TiOF (titanium(III) oxyfluoride) (R-3m, rhombohedral) was studied in GGA-PBEsol, where its volume of the unit cell (hexagonal axes, 18 atoms) equals 178.2 Å³ and its volume per atom equals 9.902 Å³.

In2BSb3 (Imm2, orthorhombic) was studied in r²SCAN, where its volume of the unit cell (12 atoms) equals 344.2 Å³.

C12H14O2 (P-1, triclinic) was studied in r²SCAN+rVV10, where its volume of the unit cell equals 448.6 Å³ and its number of atoms in the cell equals 56.

Within r²SCAN, Mg2HgZn2O5 (R3m, rhombohedral) is found to have a volume of the unit cell (hexagonal axes) of 382.5 Å³ and a number of formula units Z of 3.

Within PET-OMat-S (machine-learned potential), AlSb (Pa-3) is found to have a volume of the unit cell of 439.5 Å³, a number of atoms in the cell of 16 and a volume per atom of 27.47 Å³.

Ga2AlAs3 (I-4m2, tetragonal) was studied in GFN1-xTB (tight binding), where its volume of the unit cell (12 atoms) equals 278.6 Å³ and its volume per atom equals 23.22 Å³.

Within LDA, CuO (cupric oxide) (C2/m, monoclinic) is found to have a volume of the unit cell of 75.36 Å³ and a number of formula units Z of 4.

Within MACE-MPA-0+D3(BJ) (machine-learned potential), Pt2S3Se (P3m1, trigonal) is found to have a volume of the unit cell of 235.8 Å³ and a number of formula units Z of 2.

Mg2CdZn2Se5 (I-4m2, tetragonal) was studied in PET-OMat-S (machine-learned potential), where its volume of the unit cell (20 atoms) equals 522.9 Å³.

Na4GaCl5 (C2/m) was studied in OFR2, where its volume of the unit cell equals 439.6 Å³, its number of atoms in the cell equals 20 and its volume per atom equals 21.98 Å³.

Within r²SCAN+rVV10, HgS (mercury sulfide) (Pnma, orthorhombic) is found to have a volume of the unit cell of 194.8 Å³ and a number of formula units Z of 4.

Within SevenNet-l3i5 (machine-learned potential), MgFe2B2 (I4/mmm, tetragonal) is found to have a volume of the unit cell of 103.2 Å³ and a number of formula units Z of 2.

CaC2 (calcium carbide) (I4/mmm, tetragonal) was studied in BEEF-vdW, where its volume of the unit cell equals 98.58 Å³, its number of formula units Z equals 2 and its volume per atom equals 16.43 Å³.

Within PET-OMat-S (machine-learned potential), Ga4SeS3 (Pm, monoclinic) is found to have a volume of the unit cell of 196.6 Å³, a number of formula units Z of 1 and a volume per atom of 24.57 Å³.

Within GGA-PBEsol, YRuH3 (Cmcm, orthorhombic) is found to have a volume of the unit cell of 194.8 Å³ and a number of formula units Z of 4.

Within BEEF-vdW, In3Ga2Sb5 (Cm, monoclinic) is found to have a volume of the unit cell of 691.6 Å³ and a number of formula units Z of 2.